{"formula": "wurtzite MgTe", "sg": "P6₃mc", "xc": "DFT-LDA", "conventional cell volume (Z = 2) [Å³]": 130.1}
{"formula": "VReB", "sg": "Ima2", "xc": "r2SCAN meta-GGA", "unit-cell volume (Z = 4) [Å³]": 131.0}